First-principles data

Co3Pd2 (space group R-3m), spins alternating (11-20) planes
functional: DFT-HSE06
remark: doubtful: it includes the strain energy of another functional's geometry
E − E(FM start): 116.1 meV per Co atom

beta-CoB4O7, spin-restricted
functional: BLYP+U
remark: doubtful: it includes the strain energy of another functional's geometry
E − E(FM start): 2513 meV per Co atom